DFT results

- MAX-phase Ti2GaN(10-10) surface: r²SCAN ΔE_CO* (r2SCAN) -1.557 eV
- Ti2RuRh (Fm-3m): HSEsol computed E_gap 0.00 eV
- Tl7ReP8O16F16(010) surface (C2/m): r2SCAN+rVV10 (remark: perhaps lowered by a distortion) surface energy γ 0.31 J/m^2
- GeRu2O6 (Cmmm): r²SCAN formation energy -1.36 eV atom⁻¹
- Sr3Ga2SbO9 (P-3m1): HSE computed E_gap 0.00 eV
- MgCd3S4 (P-43m), -0.8% biaxial strain parallel to (001): MS2 computed smallest direct gap 2.018 eV
- In0.25Ga0.75As on (001) GaAs with O substitution for As at the interface, 1.56 x 10^14 cm^-2: r²SCAN interface segregation energy with respect to a bulk-like site in GaAs -0.32 eV, interface segregation energy with respect to a bulk-like site in In0.25Ga0.75As 0.05 eV, ΔE for solute transfer (bulk GaAs → bulk In0.25Ga0.75As) -0.36 eV
- NiPdAu2O4 (C2/m): r2SCAN+U unsigned on-site spin magnetic moment (Ni, w/ SOC) 1.67 μB
- Y2ZnSn (P21/m): GGA-PBEsol average volume per atom 24.9 Å3/atom
- AgInTeS (Cc), interstitial H: r2SCAN+rVV10 with HSE06 band edges (remark: further charges may be stable) (+/−) level relative to the valence band maximum 1.09 eV, (+/−) level's depth below the conduction band minimum 0.06 eV
- Ge3Si3N8 (R3), In at the Ge position (In_Ge), site fraction 1/6: GW (G0W0@r2SCAN) computed largest spacing between adjacent energy levels near the Fermi level 3.021 eV, computed gap between the highest occupied and lowest unoccupied levels 0.914 eV
- NaOsAsO6 (C2), 189Os Mössbauer spectrum: r²SCAN isomer shift δ at the Os site referred to the iridium-189 source -1.10 mm/s
- Li4TaNb3O12 (R3), Ta-on-Nb antisite defect (Ta_Nb), site 3a: 0 0 0.11: r2SCAN with HSE06 band edges (remark: further charges may be stable) E_ZPL (electron capture, initial charge +4) 4.08 eV, Franck–Condon shift for electron capture at charge +4 3.23 eV
- NaMo2O2(PO4)(P2O7) (P21/c): HSE computed E_gap 2.90 eV
- Ba2NiAlN3 (P21/c): r²SCAN average volume per atom 18.4 Å3/atom
- MgV2O4 (I41/a): r2SCAN+U B/G ratio 2.49, longitudinal sound velocity vL 8.01 km s⁻¹, transverse elastic wave velocity vt 4.10 km s⁻¹, mean sound velocity vm 4.59 km s⁻¹, θ_Debye 620 K, glass limit of κ_lat 1.9 W/(m K)
- SrYF5 (C2/c), H in an interstitial position (H_i): r2SCAN with HSE06 band edges (+/−) level relative to the valence band maximum 6.20 eV, (+/−) level's depth below the conduction band minimum 3.28 eV
- MgXe2 (P4/nmm): r2SCAN+rVV10 real part of the dielectric function at 633 nm -0.42, absorptive part ε2 of the complex permittivity for 633 nm light 0.48
- Ca2NiAu (Amm2): r²SCAN plasma energy 3.94 eV, √⟨v_F²⟩ 6.05 ×10⁵ m/s, ρλ 19.9 ×10⁻¹⁶ Ω m², lowest free-carrier plasma energy 2.89 eV, largest intraband plasma frequency 5.02 eV, ρλ along the most favorable axis 12.5 ×10⁻¹⁶ Ω m²
- BaAl(BO3)F2 (P-62c), neutral Ba vacancy (V_Ba), Ba-rich limit: r²SCAN E_f (unrelaxed) 13.55 eV, change in net magnetic moment 2 μB
- Cs4NdPm3Se8 (R-3m): r2SCAN+rVV10 valence-band separation Ev1 − Ev2 0.00 eV
- Sc4CoAg (F-43m): r²SCAN Co magnetic moment -0.11 μB
- TaMn2Pt9 (P4/mmm): r²SCAN total magnetic moment per atom 0.82 Bohr magnetons per atom
- Sr2Ni3AuSb4 (C222), As at the Sb position (As_Sb) (site 1 of 3), site fraction 1/12: HSE substitution energy E_sub -0.11 eV
- Cu2HgO4 (I41/a), at 300 K: r²SCAN frequency at 50% cumulative lattice thermal conductivity for 100 nm grains 61 cm⁻¹, frequency at 90% cumulative lattice thermal conductivity for 100 nm grains 280 cm⁻¹
- CuAl3P2Se2 (P-4m2), H in an interstitial position (H_i), in the growth environment that most promotes this defect: r2SCAN with HSE06 band edges defect formation enthalpy with the Fermi energy at midgap 1.70 eV
- Ti3Nb2In2 (C2/m): r²SCAN principal EFG component Vzz at the Nb site 3.61 ×10²¹ V/m², niobium electric field gradient (EFG) asymmetry parameter 0.06, absolute value of the nuclear quadrupole coupling constant of niobium 27.9 MHz, maximum niobium nuclear quadrupole resonance (NQR) frequency 4.65 MHz, principal EFG component Vzz at the In site -5.15 ×10²¹ V/m², indium electric field gradient (EFG) asymmetry parameter 0.06
- BaSrZn2O2Se2 (P3m1): r²SCAN (remark: signs depend on the cell's orientation) piezoelectric stress coefficient e15 -0.36 C m⁻², piezoelectric stress coefficient e22 0.00 C m⁻², piezoelectric stress coefficient e31 -0.25 C m⁻², piezoelectric stress coefficient e33 0.07 C m⁻²
- Sr0.5Pb0.5SnO3/SrSn0.5Ti0.5O3 on Sr0.5Pb0.5SnO3(001): a dielectric-dependent hybrid + SOC valence band step from the second layer to the first layer 0.661 eV, computed energy gap of the first layer 3.290 eV, computed energy gap of the second layer 4.936 eV
- CaRhSi4 (C2/m): r²SCAN (ρλ)_max (worst transport axis) 37.8 ×10⁻¹⁶ Ω m²
- CsLi2PuBr6 (R3): r2SCAN+rVV10 distance to the convex hull 61 meV/atom, atomization energy per atom 3.51 eV atom⁻¹, volumetric mass density 4.76 g cm⁻³, formation energy per atom including spin-orbit coupling -1.834 eV atom⁻¹
- α-quartz SiO2 (P3221), Hf on Si's site next to N on O's site: HSE (remark: shallow levels aren't counted) lowest stable charge state -1 e